Crystal  Symmetry  Method  Electron effective mass [m_e]
K4NaCuO2Se  P4/mmm  r2SCAN+rVV10  0.63